Simulation summary

Calculations on Ba4Ta2O9 [P63/m] with r2SCAN yield a Δa/a (%) per 1% ΔV/V of 0.25 and a % change in c per 1% change in cell volume of 0.50. Calculations on InSb₃Te₆ [P2₁/m] with r2SCAN+rVV10 yield a shear modulus of 15 GPa and a modulus of elasticity of 38 GPa. With r2SCAN, we obtain for CaAg₂RuF₈ [P2/m] a largest magnetic moment from the spin density integrated over an atomic sphere of 1.11 μ_B. Calculations on KV(SO₄)₂ [C2/m] with r2SCAN+U yield a V quadrupolar coupling constant CQ (absolute value) of 9.24 MHz, a highest NQR transition frequency for V of 1.81 MHz, a main component Vzz of the EFG tensor at S of -2.90 ×10²¹ V/m², an EFG asymmetry parameter η at the S site of 0.00, a S quadrupolar coupling constant CQ (absolute value) of 4.87 MHz and a highest NQR transition frequency for S of 2.43 MHz.